DFT results

Cs3BaZrSbTe3 in P21/c was studied in HSE06, where its calculated energy gap equals 2.24 eV.

Within HSE06, a (0 0 1)-oriented FeTeO3F surface in P21/c (6.2 Å film) (remark: not the ground state) is found to have a calculated energy gap of 2.79 eV.

Within HSE06, MnPtS4 in C2/m is found to have a calculated energy gap of 0.97 eV.

C8H8ClNO2 in P21 was studied in HSE06, where its calculated energy gap equals 3.40 eV.